Calculated properties

In5SnBi2 (space group Pbam) was studied in r2SCAN+rVV10, where its energy of formation equals 0.06 eV/atom. trigonal InGeO₃ (space group #162) was studied in DFT (r2SCAN), where its energy of formation equals -1.67 eV/atom. Within hybrid DFT (HSE06), tetragonal Pb₂BiNbO₆ (space group #123) (remark: doubtful: it includes the strain energy of another functional's geometry) is found to have an energy of formation of -1.42 eV/atom. Within DFT (r2SCAN), monoclinic phosphoric acid (H₃PO₄) (space group #14) is found to have an energy of formation of -1.61 eV/atom. As measured, it has a formation enthalpy of -1279 kJ/mol (monoclinic).